Calculated properties

orthorhombic Mg1 Ni2 (Pnma)
functional: DFT-PBEsol
compression modulus: 129 GPa

triclinic Cs4 P6 S18 Th2 (P-1)
functional: r²SCAN+rVV10 shifted to the HSE06 gap
direct absorption onset at α = 1 μm⁻¹: 3.64 eV
calculated offset of the absorption onset above the band gap: 0.13 eV
direct absorption onset at α = 10 μm⁻¹: 3.90 eV
optical absorption coefficient for vertical transitions at a wavelength of 589 nm: 0.00 per μm
η_max of an ideal 0.5 μm thick solar cell (direct transitions only): 0.8 %

triclinic Li2 Ni1 O20 P4 Ti4 (P-1)
functional: r²SCAN+U
compression modulus: 115 GPa

tetragonal Cs4 Np1 O5 (I4)
functional: r²SCAN+U
net magnetization: 0.00 μB/atom

tetragonal In1 Sb2 Te1 (P4/mmm)
functional: DFT (LDA)
density: 7.17 g cm⁻³
energy above the lowest-energy combination of other phases: 34 meV/atom
density of states at the Fermi energy: 0.50 per eV per atom

orthorhombic PbO2 (plumbic oxide) (Pnma)
functional: DFT-r2SCAN
interband imaginary permittivity ε″ at 0.5 eV: 1.0
interband imaginary permittivity ε″ at 0.75 eV: 1.8
interband imaginary permittivity ε″ at 1 eV: 2.4
interband imaginary permittivity ε″ at 1.25 eV: 2.8
interband imaginary permittivity ε″ at 1.5 eV: 3.0
interband imaginary permittivity ε″ at 2 eV: 3.1

A-site-ordered perovskite calcium copper ruthenate
functional: DFT-r2SCAN
unscreened Drude plasma frequency ħω_p: 2.22 eV
absorptance averaged over the solar spectrum in the opaque limit: 65 %
VLT (10 nm film): 56 %
average interband ε₂ between 800 and 2500 nm: 10

monoclinic F5 Rh1 Zn1 (C2/c), In at the Zn position (InZn)
functional: r²SCAN with HSE06 band edges
remark: further charges may be stable
(+1/0) donor level above the valence band: 2.00 eV
(+1/0) donor level below the conduction band: 1.23 eV